formula  symmetry  case  theory  remark  result
IrPTe  Pbca  electrons  HSE06 + spin-orbit coupling  -  Seebeck coefficient at room temperature and a carrier concentration of 1e+18 cm⁻³ -476 μV K⁻¹; Seebeck coefficient at room temperature and a carrier concentration of 1e+19 cm⁻³ -281 μV K⁻¹; Seebeck coefficient at room temperature and a carrier concentration of 1e+20 cm⁻³ -112 μV K⁻¹; Seebeck coefficient at room temperature and a carrier concentration of 1e+21 cm⁻³ -35 μV K⁻¹
AgO$_4$VZn  I$\bar{4}$  mobile electrons  r2SCAN + spin-orbit coupling  -  Seebeck coefficient at room temperature and a carrier concentration of 1e+18 cm⁻³ -554 μV K⁻¹; Seebeck coefficient at room temperature and a carrier concentration of 1e+19 cm⁻³ -357 μV K⁻¹; Seebeck coefficient at room temperature and a carrier concentration of 1e+20 cm⁻³ -172 μV K⁻¹; Seebeck coefficient at room temperature and a carrier concentration of 1e+21 cm⁻³ -55 μV K⁻¹
BBaF$_2$GaO$_3$  P6$_3$/m  holes  HSE06 + spin-orbit coupling  -  Seebeck coefficient at room temperature and a carrier concentration of 1e+18 cm⁻³ 769 μV K⁻¹; Seebeck coefficient at room temperature and a carrier concentration of 1e+19 cm⁻³ 571 μV K⁻¹; Seebeck coefficient at room temperature and a carrier concentration of 1e+20 cm⁻³ 372 μV K⁻¹; Seebeck coefficient at room temperature and a carrier concentration of 1e+21 cm⁻³ 176 μV K⁻¹
HgGa4As4S  R3m  electrons  r2SCAN + spin-orbit coupling  The undoped crystal's own electrons and holes change the coefficient by 10 μV/K or more up to 10¹⁸ per cm³ at 900 K, and the second set's often at heavier doping and lower temperature too. Those values hang on the gap, and on giving electrons and holes the same relaxation time. r2SCAN usually makes a gap too narrow. HSE06 gives these bands a gap of 1.01 eV  Seebeck coefficient at room temperature and a carrier concentration of 1e+18 cm⁻³ -140 μV K⁻¹; Seebeck coefficient at room temperature and a carrier concentration of 1e+19 cm⁻³ -44 μV K⁻¹
ilmenite-type ZnSiO3  R-3  holes  r2SCAN + spin-orbit coupling  -  Seebeck coefficient at room temperature and a carrier concentration of 1e+18 cm⁻³ 813 μV K⁻¹; Seebeck coefficient at room temperature and a carrier concentration of 1e+19 cm⁻³ 615 μV K⁻¹; Seebeck coefficient at room temperature and a carrier concentration of 1e+20 cm⁻³ 417 μV K⁻¹; Seebeck coefficient at room temperature and a carrier concentration of 1e+21 cm⁻³ 228 μV K⁻¹
Al$_2$GeS  I$\bar{4}$2d  holes  HSE06 + spin-orbit coupling  -  Seebeck coefficient at room temperature and a carrier concentration of 1e+18 cm⁻³ 598 μV K⁻¹; Seebeck coefficient at room temperature and a carrier concentration of 1e+19 cm⁻³ 402 μV K⁻¹; Seebeck coefficient at room temperature and a carrier concentration of 1e+20 cm⁻³ 224 μV K⁻¹; Seebeck coefficient at room temperature and a carrier concentration of 1e+21 cm⁻³ 114 μV K⁻¹
As$_4$Ca$_3$Cu$_2$Mg$_2$  P$\bar{3}$m1  holes  r2SCAN + spin-orbit coupling  The undoped crystal's own electrons and holes change the coefficient by 10 μV/K or more up to 10¹⁸ per cm³ at 600 K and up to 10¹⁹ at 900 K, and the second set's often at heavier doping and lower temperature too. Those values hang on the gap, and on giving electrons and holes the same relaxation time. r2SCAN usually makes a gap too narrow. HSE06 gives these bands a gap of 0.87 eV  Seebeck coefficient at room temperature and a carrier concentration of 1e+18 cm⁻³ 401 μV K⁻¹; Seebeck coefficient at room temperature and a carrier concentration of 1e+19 cm⁻³ 218 μV K⁻¹; Seebeck coefficient at room temperature and a carrier concentration of 1e+20 cm⁻³ 75 μV K⁻¹
Sr2Mg2As3  C2/m  holes  r2SCAN + spin-orbit coupling  The undoped crystal's own electrons and holes change the coefficient by 10 μV/K or more up to 10¹⁸ per cm³ at 600 K and up to 10¹⁹ at 900 K, and the second set's often at heavier doping and lower temperature too. Those values hang on the gap, and on giving electrons and holes the same relaxation time. r2SCAN usually makes a gap too narrow. HSE06 gives these bands a gap of 1.00 eV  Seebeck coefficient at room temperature and a carrier concentration of 1e+18 cm⁻³ 495 μV K⁻¹; Seebeck coefficient at room temperature and a carrier concentration of 1e+19 cm⁻³ 300 μV K⁻¹; Seebeck coefficient at room temperature and a carrier concentration of 1e+20 cm⁻³ 126 μV K⁻¹; Seebeck coefficient at room temperature and a carrier concentration of 1e+21 cm⁻³ 8 μV K⁻¹
CuScSi  Pnma  mobile electrons  HSE06 + spin-orbit coupling  -  Seebeck coefficient at room temperature and a carrier concentration of 1e+18 cm⁻³ 8 μV K⁻¹; Seebeck coefficient at room temperature and a carrier concentration of 1e+19 cm⁻³ 8 μV K⁻¹; Seebeck coefficient at room temperature and a carrier concentration of 1e+20 cm⁻³ 6 μV K⁻¹; Seebeck coefficient at room temperature and a carrier concentration of 1e+21 cm⁻³ -12 μV K⁻¹
Li$_2$O$_2$  Pnma  holes  HSE06 + spin-orbit coupling  -  Seebeck coefficient at room temperature and a carrier concentration of 1e+18 cm⁻³ 651 μV K⁻¹; Seebeck coefficient at room temperature and a carrier concentration of 1e+19 cm⁻³ 454 μV K⁻¹; Seebeck coefficient at room temperature and a carrier concentration of 1e+20 cm⁻³ 264 μV K⁻¹; Seebeck coefficient at room temperature and a carrier concentration of 1e+21 cm⁻³ 107 μV K⁻¹
AlB$_3$CaO$_7$  Cmme  mobile electrons  HSE06 + spin-orbit coupling  -  Seebeck coefficient at room temperature and a carrier concentration of 1e+18 cm⁻³ -467 μV K⁻¹; Seebeck coefficient at room temperature and a carrier concentration of 1e+19 cm⁻³ -273 μV K⁻¹; Seebeck coefficient at room temperature and a carrier concentration of 1e+20 cm⁻³ -108 μV K⁻¹; Seebeck coefficient at room temperature and a carrier concentration of 1e+21 cm⁻³ -33 μV K⁻¹
BiInTe$_2$  R3m  mobile electrons  HSE06 + spin-orbit coupling  -  Seebeck coefficient at room temperature and a carrier concentration of 1e+18 cm⁻³ 11 μV K⁻¹; Seebeck coefficient at room temperature and a carrier concentration of 1e+19 cm⁻³ -8 μV K⁻¹; Seebeck coefficient at room temperature and a carrier concentration of 1e+20 cm⁻³ -80 μV K⁻¹; Seebeck coefficient at room temperature and a carrier concentration of 1e+21 cm⁻³ -41 μV K⁻¹
cubic SrZrO3  Pm-3m  electrons  HSE06 + spin-orbit coupling  -  Seebeck coefficient at room temperature and a carrier concentration of 1e+18 cm⁻³ -522 μV K⁻¹; Seebeck coefficient at room temperature and a carrier concentration of 1e+19 cm⁻³ -327 μV K⁻¹; Seebeck coefficient at room temperature and a carrier concentration of 1e+20 cm⁻³ -153 μV K⁻¹; Seebeck coefficient at room temperature and a carrier concentration of 1e+21 cm⁻³ -45 μV K⁻¹
O$_4$SnTi  Cmmm  holes  r2SCAN + spin-orbit coupling  -  Seebeck coefficient at room temperature and a carrier concentration of 1e+18 cm⁻³ 560 μV K⁻¹; Seebeck coefficient at room temperature and a carrier concentration of 1e+19 cm⁻³ 363 μV K⁻¹; Seebeck coefficient at room temperature and a carrier concentration of 1e+20 cm⁻³ 177 μV K⁻¹; Seebeck coefficient at room temperature and a carrier concentration of 1e+21 cm⁻³ 54 μV K⁻¹
HLaO  P4/nmm  holes  HSE06 + spin-orbit coupling  -  Seebeck coefficient at room temperature and a carrier concentration of 1e+18 cm⁻³ 475 μV K⁻¹; Seebeck coefficient at room temperature and a carrier concentration of 1e+19 cm⁻³ 280 μV K⁻¹; Seebeck coefficient at room temperature and a carrier concentration of 1e+20 cm⁻³ 112 μV K⁻¹
BaCdS$_2$  Pnma  holes  HSE06 + spin-orbit coupling  -  Seebeck coefficient at room temperature and a carrier concentration of 1e+18 cm⁻³ 605 μV K⁻¹; Seebeck coefficient at room temperature and a carrier concentration of 1e+19 cm⁻³ 408 μV K⁻¹; Seebeck coefficient at room temperature and a carrier concentration of 1e+20 cm⁻³ 222 μV K⁻¹; Seebeck coefficient at room temperature and a carrier concentration of 1e+21 cm⁻³ 67 μV K⁻¹